First-principles data

When KFeSe2 (C2/c, #15) is calculated with r2SCAN+rVV10, the magnetic moment per formula unit is 0.00 μB.
When ZrNb2C3 (Immm, #71) is calculated with DFT-r2SCAN, the total moment μ_tot is 0.00 μB per formula unit.
When Sr3B2N4 (Pm-3m, #221) is calculated with r2SCAN+rVV10, the total magnetic moment is 0.00 μB per formula unit.
When Na2Tl2IrO6 (C2/m, #12) is calculated with DFT-r2SCAN, the total spin moment per formula unit is 1.00 μB.
When ScCr2S4 (Imma) is calculated with DFT-r2SCAN, the net moment is 7.0 μB/formula unit.
When FeIn2O4(OH) (P3m1, #156) is calculated with r2SCAN+rVV10, the total spin moment is 0.00 μB/formula unit.
We ran r2SCAN+U on BaMo4(PO4)6 (P1, #1) and found that its total spin moment is 8.00 μB per formula unit.
We ran DFT-r2SCAN on TiNbPd8 (Amm2, #38) and found that its total spin moment is 0.00 μB/formula unit.
When Ti7MoCo16Ge8 (Fm-3m, #225) is calculated with DFT-r2SCAN, the magnetic moment per formula unit is 18.00 μB.
We ran DFT-r2SCAN on NaMg6GaS8 (Fm-3m) and found that its magnetic moment is 0.00 μB per formula unit.
When Na2AlNiO4 (P2/m, #10) is calculated with PBEsol+SOC (remark: not the ground state), the magnetic moment is 0.00 μB per formula unit.
When CsBaVSe4 (P21/m, #11) is calculated with DFT-PBE, the total spin moment is 0.00 μB per formula unit.
When SrMgMnPt2 (I-4m2, #119) is calculated with DFT-HSE06 (remark: not the ground state), the magnetic moment is 4.73 μB per formula unit.
When spinel Ni2GeO4 is calculated with r2SCAN+U+rVV10, the total spin moment per formula unit is 0.00 μB.
We ran DFT-r2SCAN on La(SeO3)2 (C2/c, #15) and found that its magnetic moment is 0.00 μB per formula unit.
When MnFeP2 (Pmn21, #31) is calculated with DFT-PBE, the magnetic moment per formula unit is 0.91 μB.
When RhZrTe (F-43m) is calculated with DFT-PBE, the magnetic moment is 0.00 μB/formula unit.
When Pa2HfO7 (R-3m, #166) is calculated with DFT-r2SCAN, the net magnetic moment is 0.00 μB per formula unit.
We ran DFT-r2SCAN on Fe3Co4Ga (P4/mmm) and found that its net magnetic moment is 14.97 μB per formula unit.
We ran r2SCANh on Cu4TiS4 (I-42m, #121) and found that its total magnetic moment is 0.00 μB/formula unit.
When LaCuTc2O6 (R32, #155) is calculated with DFT-r2SCAN, the net magnetic moment per f.u. is 0.00 Bohr magnetons.
When MgHg2Se3 (Imm2, #44) is calculated with r2SCAN+rVV10, the total moment μ_tot is 0.00 μB per formula unit.
We ran r2SCAN+rVV10 on TiF (R-3m, #166) and found that its net moment is 0.00 μB/formula unit.
We ran r2SCAN+rVV10 on MgAl3(NO2)F12 (R-3m) and found that its net magnetic moment is 0.00 μB/formula unit.